DFT results

## CoAl(110)–ZrO₂(210) (polar orthorhombic hafnia structure) interface
r2SCAN+rVV10 results
remark: this method failed a lab check: a work of adhesion's change between two substrates
separation work: 1.35 J m-2
min(W_sep, 2γ_metal): 1.35 J m-2
contact angle: 120 °

## Be1 Cs1 F6 Gd1 [P2₁/m]
HSE06 results
calculated E_g^dir: 9.67 eV

## Au4Pb3 [Cmcm]
r2SCAN results
incompressibility: 75 GPa

## Ge2Sb2S5 [P-3m1]
r2SCAN+rVV10 results
magnetic moment: 0.0 μ_B/atom

## La2 O5 Te2 Zr2 [I4/mmm], at 3 GPa
HSE06 results
calculated VBM–CBM gap: 1.6 eV

## wurtzite BeTe [P63mc]
HSE06 results
calculated E_g^dir: 3.53 eV
experiment: BeTe (F-43m): smallest direct gap 4.2 eV

## Ga1 N1 Y3 [Pm-3m]
HSE06 results
density of states N(E) averaged over approximately E_F ± 0.2 eV: 0.334 states/eV per atom
G_H: 73.44 GPa
Young's modulus (Voigt–Reuss–Hill average): 175.2 GPa
elastic stiffness coefficient c11: 202.3 GPa
elastic stiffness coefficient c12: 41.41 GPa
elastic stiffness coefficient c44: 69.10 GPa

## BaSrW2O8 [I-4m2]
HISS+SOC results
electron effective mass: 1.01 m_e

## Ba1 In1 Se2 [P2₁/c]
r2SCAN+rVV10 results
EFG tensor eigenvalue V_zz for Ba: 3.69 ×10²¹ V/m²
η of the EFG at Ba: 0.73
unsigned quadrupole coupling constant (QCC) of Ba: 21.1 MHz
highest NQR transition frequency for Ba: 11.4 MHz
EFG tensor eigenvalue V_zz for In: -7.17 ×10²¹ V/m²
η of the EFG at In: 0.57

## Mo1 Pt4 [Immm]
r2SCAN results
incompressibility: 282 GPa

## La4Sb2TeS [Imma]
r2SCAN+rVV10 results
EFG tensor eigenvalue V_zz for Te: 3.23 ×10²¹ V/m²
η of the EFG at Te: 0.42
EFG tensor eigenvalue V_zz for S: 0.78 ×10²¹ V/m²
η of the EFG at S: 0.29
unsigned quadrupole coupling constant (QCC) of S: 1.32 MHz
highest NQR transition frequency for S: 0.667 MHz

## hexagonal WS₂(0001)/orthorhombic P(010)
r2SCAN+rVV10 with HSE06 band edges results
valence band offset ΔE_v (positive if lower in the substrate): -0.878 eV
conduction band offset ΔE_c (positive if lower in the substrate): 0.233 eV

## Cu4 La2 Zn5 [Fmmm]
r2SCAN results
interband contribution to ε_2 at 0.5 eV: 88
interband contribution to ε_2 at 0.75 eV: 53
interband contribution to ε_2 at 1 eV: 38
interband contribution to ε_2 at 1.25 eV: 30
interband contribution to ε_2 at 1.5 eV: 21
interband contribution to ε_2 at 2 eV: 18

## zinc-blende tin carbide
PBEsol results
average volume per atom: 16 Å^3/atom

## As1 La2 Pd1 [Cmcm]
r2SCAN+rVV10 results
ε′(633 nm): 5.1
dielectric loss factor ε″ at 633 nm wavelength: 10

## K3Y3HfSe8 [R-3m]
r2SCAN+rVV10 shifted to the HSE06 gap results
calculated blueshift of the absorption onset from the bandgap: 0.40 eV
lowest photon energy with direct absorption coefficient α_dir ≥ 10 μm⁻¹: 3.35 eV
α_dir(589 nm): 0.00 per μm
η_max of an ideal 0.5 μm thick solar cell (direct transitions only): 8.2 %